First-principles data

Chevrel-phase Mo6S8Tl was studied in r2SCAN meta-GGA, where its bare plasma frequency ω_pl equals 1.40 eV, its r.m.s. Fermi speed equals 1.49 ×10⁵ m/s, its ρ·λ equals 40.2 ×10⁻¹⁶ Ω m², its smallest intraband plasma frequency equals 1.37 eV, its maximum plasma frequency equals 1.41 eV and its ρ_0λ along the best axis equals 39.0 ×10⁻¹⁶ Ω m².